Computed values

| Formula | Theory | Remark | Result |
|---|---|---|---|
| film of tetragonal InGaAs₂(001) [zincblende (100)] on hexagonal CuScO₂(112̄0) | r2SCAN+rVV10 with HSE06 band edges | - | ΔE_v (film relative to the substrate) 1.85 eV; ΔE_c (film relative to the substrate) -1.25 eV |
| film of orthorhombic As₂O₅(100) on half-Heusler ZrCoBi(100) | r2SCAN+rVV10 with HSE06 band edges | - | ΔE_v (film relative to the substrate) -3.34 eV; ΔE_c (film relative to the substrate) -0.842 eV |
| film of orthorhombic YAlO₃(100) on orthorhombic Ca₂Si(011) | r2SCAN+rVV10 with HSE06 band edges | - | ΔE_v (film relative to the substrate) -5.23 eV; ΔE_c (film relative to the substrate) 1.45 eV |
| P4/nmm NdSF(001) on F-43m CdSe(100) | r2SCAN+rVV10 with HSE06 band edges | 4f levels left out | ΔE_v (film relative to the substrate) -1.59 eV; ΔE_c (film relative to the substrate) -0.92 eV |
| film of tetragonal Ga₂AsP(112) [zincblende (110)] on perovskite GdScO₃(100) | r2SCAN+rVV10 with HSE06 band edges | 4f levels left out | ΔE_v (film relative to the substrate) 2.96 eV; ΔE_c (film relative to the substrate) -1.56 eV |
| film of monoclinic La₂Si₂O₇(011) on cubic GaAs(110) | r2SCAN+rVV10 with HSE06 band edges | - | ΔE_v (film relative to the substrate) -2.99 eV; ΔE_c (film relative to the substrate) 2.66 eV |
| R-3m LaCuO2(11-20) on P21/c ZrO2(110), fit 2 | r2SCAN+rVV10 with HSE06 band edges | - | ΔE_v (film relative to the substrate) 1.17 eV; ΔE_c (film relative to the substrate) -0.218 eV |
| I-42d CuInS2(110) on P21/m HfSe3(001) | r2SCAN+rVV10 with HSE06 band edges | - | ΔE_v (film relative to the substrate) -0.326 eV; ΔE_c (film relative to the substrate) 0.0359 eV |
| P-4m2 AlInP2(100) [zincblende (110)] on Cm AlGa3N4(010) [wurtzite (11-20)] | r2SCAN+rVV10 with HSE06 band edges | - | ΔE_v (film relative to the substrate) 1.36 eV; ΔE_c (film relative to the substrate) -0.183 eV |
| P42/mnm MgH2(110) on I-42d CuInSe2(101) | r2SCAN+rVV10 with HSE06 band edges | - | ΔE_v (film relative to the substrate) -2.33 eV; ΔE_c (film relative to the substrate) 1.81 eV |
| film of tetragonal CdSiAs₂(101) on tetragonal AgGaSe₂(101), coincidence cell 2 | HSE06 | this method missed its lab check | ΔE_v (film relative to the substrate) 0.84 eV; ΔE_c (film relative to the substrate) 0.90 eV |
| Ia-3d Y3Al5O12(110) on F-43m TiPtSn(110) | r2SCAN+rVV10 with HSE06 band edges | - | ΔE_v (film relative to the substrate) -3.87 eV; ΔE_c (film relative to the substrate) 1.17 eV |
| film of cubic Sc₂O₃(110) on tetragonal Si₃Ge(112) [diamond structure (110)] | r2SCAN+rVV10 with HSE06 band edges | - | ΔE_v (film relative to the substrate) -3.61 eV; ΔE_c (film relative to the substrate) 1.25 eV |
| film of X₁-La₂SiO₅(100) on HfO₂(010) (Pbca) | r2SCAN+rVV10 with HSE06 band edges | - | ΔE_v (film relative to the substrate) -0.11 eV; ΔE_c (film relative to the substrate) 0.12 eV |
| film of cubic AlP(111)A on trigonal Pr₂O₃(0001) | r2SCAN+rVV10 with HSE06 band edges | 4f levels left out | ΔE_v (film relative to the substrate) 2.49 eV; ΔE_c (film relative to the substrate) -0.44 eV |
| film of tetragonal BaTe₂(101) on cubic NaBr(110) | r2SCAN+rVV10 with HSE06 band edges | - | ΔE_v (film relative to the substrate) 2.33 eV; ΔE_c (film relative to the substrate) -1.93 eV |
| film of orthorhombic MgTi₂O₅(110) on monoclinic TaON(100) | r2SCAN+rVV10 with HSE06 band edges | - | ΔE_v (film relative to the substrate) -1.30 eV; ΔE_c (film relative to the substrate) 0.0696 eV |
| film of trigonal Te(101̄0) on orthorhombic GeSe(100) | r2SCAN+rVV10 with HSE06 band edges | - | ΔE_v (film relative to the substrate) 0.34 eV; ΔE_c (film relative to the substrate) -0.58 eV |
| film of chalcopyrite CuInTe₂(001) on tetragonal CdSnAs₂(100), coincidence cell 2 | r2SCAN+rVV10 with dielectric-dependent hybrid r2SCAN band edges | not checked against measurements | ΔE_v (film relative to the substrate) 0.47 eV; ΔE_c (film relative to the substrate) 1.06 eV |
| I-42d AgAlS2(110) on I-42d MgSiAs2(110) | r2SCAN+rVV10 with HSE06 band edges | not checked against measurements | ΔE_v (film relative to the substrate) -1.23 eV; ΔE_c (film relative to the substrate) 0.20 eV |
| I-43d Bi4Ge3O12(110) on P-3m1 SrMg2N2(10-11) | r2SCAN+rVV10 with HSE06 band edges | - | ΔE_v (film relative to the substrate) -1.96 eV |
| I-42d CuInS2(101) on I-42d AgGaS2(101) | r2SCAN+rVV10 with HSE06 band edges | not checked against measurements | ΔE_v (film relative to the substrate) 0.55 eV; ΔE_c (film relative to the substrate) -0.53 eV |
| film of orthorhombic BaSiO₃(001) on TiO₂(101) (P4₂/mnm) | r2SCAN+rVV10 with HSE06 band edges | - | ΔE_v (film relative to the substrate) -1.62 eV; ΔE_c (film relative to the substrate) 1.47 eV |
| Pnma MoO3(100) on F-43m BeSe(110) | r2SCAN+rVV10 with HSE06 band edges | - | ΔE_v (film relative to the substrate) -2.60 eV; ΔE_c (film relative to the substrate) -2.74 eV |
| film of cubic AlAs(110) on orthorhombic Ca₂SnO₄(101) | r2SCAN+rVV10 with HSE06 band edges | - | ΔE_v (film relative to the substrate) 2.55 eV; ΔE_c (film relative to the substrate) 0.0532 eV |
| film of tetragonal Ca₄As₂O(001) on cubic Si(110), coincidence cell 3 | r2SCAN+rVV10 with HSE06 band edges | - | ΔE_v (film relative to the substrate) -1.22 eV; ΔE_c (film relative to the substrate) -0.475 eV |
| I4/mcm CsN3(101) on Pna21 ZnGeN2(100) | r2SCAN+rVV10 with HSE06 band edges | - | ΔE_v (film relative to the substrate) -0.25 eV; ΔE_c (film relative to the substrate) 1.88 eV |
| film of rutile CoF₂(110) on tetragonal AgAlS₂(110) | r2SCAN+rVV10 with HSE06 band edges | - | ΔE_v (film relative to the substrate) -1.17 eV; ΔE_c (film relative to the substrate) 0.61 eV |
| film of cubic MgTe₂(110) on orthorhombic Ba₂ZnAs₂(010) | r2SCAN+rVV10 with HSE06 band edges | - | ΔE_v (film relative to the substrate) -0.52 eV; ΔE_c (film relative to the substrate) 0.11 eV |
| film of tetragonal ZnSiAs₂(100) on orthorhombic BaI₂(100) | r2SCAN+rVV10 with HSE06 band edges | - | ΔE_v (film relative to the substrate) 1.94 eV; ΔE_c (film relative to the substrate) -0.262 eV |
| film of tetragonal InGaP₂(100) [zincblende (110)] on cubic Ca₃SnO(110) | r2SCAN+rVV10 with HSE06 band edges | - | ΔE_v (film relative to the substrate) -1.54 eV; ΔE_c (film relative to the substrate) 0.00 eV |
| R3m InSe(0001) on I41/amd ScVO4(100) | r2SCAN+rVV10 with HSE06 band edges | - | ΔE_v (film relative to the substrate) 3.34 eV; ΔE_c (film relative to the substrate) 0.32 eV |